DFT results

Task: estimate the PET-OMat-S (machine-learned potential) result for hcp argon (remark: doubtful: it includes the strain energy of another functional's geometry).
Answer: energy relative to fcc 0.38 meV/atom

Task: estimate the HSE06 hybrid DFT result for HfSSe (P2_1/m).
Answer: calculated smallest valence-to-conduction band gap at the same k-point 1.612 eV